SCAN run on cubic dilithium sulfide finished: lowest q = 0 optical phonon frequency ν_opt (minus sign if imaginary) = 320.3 1/cm
r²SCAN+D4 run on monoclinic W2ZnO2S5 (No. 5) finished: magnetic moment per atom = 0.00 μB/atom
PET-OMat-S+D3(BJ) (machine-learned potential) run on monoclinic ordered WS1.5Se0.5 (No. 6), 2D form, 2 layers thick finished: energy of cleavage = 0.53 J m⁻²
DFT-HSE06 run on rhombohedral Al3TlTe5 (No. 160) finished: computed min. direct gap = 1.86 eV
rev-vdW-DF2 run on monoclinic Hf2SeBr5 (No. 8) finished: density ρ = 5.87 g cm⁻³, energy relative to competing phases = 77 meV atom⁻¹, DOS at the Fermi level = 0.17 per eV per atom
DFT-PBEsol run on rock-salt NaCl, +0.75% equibiaxial strain in (001) finished: E_strain = 0.118 meV atom⁻¹, ⟨σ_∥⟩ (tension positive) = 0.457 GPa
WC run on cubic elemental rubidium (Rb) (No. 229) (remark: doubtful) finished: Hill-averaged Poisson ratio = 0.313; vs observed: Poisson's ratio = 0.3 (bcc, 298 K)
DFT (LDA) run on cubic lanthanum dihydride finished: lowest q = 0 optical phonon frequency ν_opt (minus sign if imaginary) = 857.5 1/cm